{"compound": "Ca3GeAs", "space_group": "Pm-3m", "method": "PBEsol", "softest optical mode frequency at q = 0 (negative if unstable) [cm-1]": -29.46}
{"compound": "Ag2InSn", "space_group": "P4/mmm", "method": "SevenNet-0 (machine-learned potential)", "remark": "doubtful: it relaxed to a cell whose proportions differ from the given one's by over 8%", "softest optical mode frequency at q = 0 (negative if unstable) [cm-1]": -31.37}
{"compound": "MgAgP", "space_group": "F-43m", "method": "PBEsol", "softest optical mode frequency at q = 0 (negative if unstable) [cm-1]": 176.7}
{"compound": "ZrRuNiSi2", "space_group": "I-4m2", "method": "SevenNet-0 (machine-learned potential)", "softest optical mode frequency at q = 0 (negative if unstable) [cm-1]": 114.5}
{"compound": "VZr2CN2", "space_group": "P3m1", "method": "PBEsol", "softest optical mode frequency at q = 0 (negative if unstable) [cm-1]": 140.9}
{"compound": "nickel monoboride", "space_group": "Cmcm", "system": "+3% biaxial strain in the (001) plane, other dimensions held", "method": "r2SCAN", "softest optical mode frequency at q = 0 (negative if unstable) [cm-1]": 177.8}
{"compound": "L10 PtMn", "method": "PBEsol", "remark": "not the ground state", "softest optical mode frequency at q = 0 (negative if unstable) [cm-1]": 188.6}
{"compound": "ordered Ge0.25Si0.75", "space_group": "R3m", "system": "+4.5% biaxial strain in the (0001) plane", "method": "PBE", "softest optical mode frequency at q = 0 (negative if unstable) [cm-1]": 93.70}
{"compound": "Rb2Sb2Al2O7", "space_group": "P-3m1", "method": "PBEsol", "softest optical mode frequency at q = 0 (negative if unstable) [cm-1]": 39.06}
{"compound": "AgCu2Sn", "space_group": "P-6m2", "method": "r2SCAN", "softest optical mode frequency at q = 0 (negative if unstable) [cm-1]": 80.59}
{"compound": "ZrNb2C", "space_group": "P63/mmc", "method": "PBEsol", "softest optical mode frequency at q = 0 (negative if unstable) [cm-1]": -69.42}
{"compound": "hcp rhenium", "system": "+1.5% biaxial strain in the (10-10) plane", "method": "EAM (force field)", "softest optical mode frequency at q = 0 (negative if unstable) [cm-1]": 121.7}
{"compound": "LiI", "space_group": "Fm-3m", "system": "-2% uniaxial strain along [001]", "method": "PBEsol", "softest optical mode frequency at q = 0 (negative if unstable) [cm-1]": 150.5}
{"compound": "WRuN", "space_group": "R3m", "method": "SevenNet-l3i5 (machine-learned potential)", "softest optical mode frequency at q = 0 (negative if unstable) [cm-1]": -154.8}
{"compound": "AlBNAs", "space_group": "R3m", "method": "PET-OMat-S (machine-learned potential)", "softest optical mode frequency at q = 0 (negative if unstable) [cm-1]": 153.5, "isotropic average of the lattice thermal conductivity tensor at 300 K [W/(m·K)]": 118.2, "κ_L perpendicular to c at 300 K [W/(m·K)]": 136.4, "lattice thermal conductivity in the c direction at 300 K [W/(m·K)]": 81.87, "κ_l,avg (300 K, no isotope scattering) [W/(m·K)]": 119.3}
{"compound": "Pb2ZnSTe2", "space_group": "P-3m1", "method": "PBEsol", "softest optical mode frequency at q = 0 (negative if unstable) [cm-1]": 29.07}
{"compound": "boron nitride", "space_group": "F-43m", "system": "-3% biaxial strain in the (110) plane", "method": "PBEsol", "softest optical mode frequency at q = 0 (negative if unstable) [cm-1]": 1064, "isotropic average of the lattice thermal conductivity tensor at 300 K [W/(m·K)]": 1092, "κ_l,avg (300 K, no isotope scattering) [W/(m·K)]": 2204, "measured": "unstrained BN (cubic, F-43m): thermal conductivity 749 W/(m K) (300 K)"}
{"compound": "stannic sulfide", "space_group": "Ibam", "method": "optB88-vdW", "softest optical mode frequency at q = 0 (negative if unstable) [cm-1]": 54.92}
{"compound": "NaYS2", "space_group": "R-3m", "system": "on the lattice of NaInS2", "method": "LDA", "softest optical mode frequency at q = 0 (negative if unstable) [cm-1]": 153.6}
{"compound": "zinc silicon nitride", "space_group": "P3m1", "system": "at 4.5 GPa", "method": "PBEsol", "softest optical mode frequency at q = 0 (negative if unstable) [cm-1]": 160.0, "isotropic average of the lattice thermal conductivity tensor at 300 K [W/(m·K)]": 70.96, "κ_L perpendicular to c at 300 K [W/(m·K)]": 78.69, "lattice thermal conductivity in the c direction at 300 K [W/(m·K)]": 55.49, "κ_l,avg (300 K, no isotope scattering) [W/(m·K)]": 83.43}
{"compound": "Ni4AuCuSn2", "space_group": "R-3m", "method": "MACE-MPA-0 (machine-learned potential)", "softest optical mode frequency at q = 0 (negative if unstable) [cm-1]": 67.72}
{"compound": "disilicon dinitride oxide", "space_group": "Cmc21", "system": "at 6 GPa", "method": "PBEsol", "softest optical mode frequency at q = 0 (negative if unstable) [cm-1]": 203.1, "isotropic average of the lattice thermal conductivity tensor at 300 K [W/(m·K)]": 79.12, "κ_l,avg (300 K, no isotope scattering) [W/(m·K)]": 80.26}
{"compound": "ordered Hf0.5Zr0.5", "space_group": "P-6m2", "system": "-3% biaxial strain in the (0001) plane", "method": "PBEsol", "softest optical mode frequency at q = 0 (negative if unstable) [cm-1]": 69.87}
{"compound": "CdZrO3", "space_group": "R-3", "method": "LDA", "softest optical mode frequency at q = 0 (negative if unstable) [cm-1]": 115.8}